monoclinic zirconia in P2<sub>1</sub>/c, Hf substituting for Zr complexed with Ti substituting for Zr (Hf<sub>Zr</sub>–Ti<sub>Zr</sub>) / DFT-HSE06 / μ<sub>spin</sub>(q = +1) 1 Bohr magnetons / μ<sub>spin</sub>(q = 0) 0 Bohr magnetons / μ<sub>spin</sub>(q = -1) 1 Bohr magnetons / μ<sub>spin</sub>(q = -2) 2 Bohr magnetons